| Crystal | Symmetry | Theory | Result |
|---|---|---|---|
| Ag4 Ba2 In3 Mg1 | P-4m2, no. 115 | r²SCAN | E<sub>hull</sub> 68 meV atom⁻¹; E<sub>coh</sub> 2.77 eV/atom; D(E<sub>F</sub>) 0.70 per eV per atom; bare electronic specific heat coefficient γ 16.4 mJ/(mol K²); ρ 6.63 g/cm³ |
| Hf6CP2 | P21/c | r²SCAN | E<sub>hull</sub> 48 meV atom⁻¹; E<sub>coh</sub> 6.80 eV/atom; D(E<sub>F</sub>) 0.50 per eV per atom; bare electronic specific heat coefficient γ 10.62 mJ/(mol K²); ρ 12 g/cm³; formation energy per atom including spin-orbit coupling -0.967 eV/atom |
| Pd1 Rh1 Ru1 | P4/nmm, no. 129 | r²SCAN | E<sub>hull</sub> 43 meV atom⁻¹; E<sub>coh</sub> 5.24 eV/atom; D(E<sub>F</sub>) 1.15 per eV per atom; bare electronic specific heat coefficient γ 8.13 mJ/(mol K²); ρ 12.24 g/cm³ |
| Rh2 Sb2 Sr1 | P4/nmm, no. 129 | r²SCAN | E<sub>hull</sub> 0.0 meV atom⁻¹; E<sub>coh</sub> 4.34 eV/atom; D(E<sub>F</sub>) 0.50 per eV per atom; bare electronic specific heat coefficient γ 5.95 mJ/(mol K²); ρ 8.06 g/cm³ |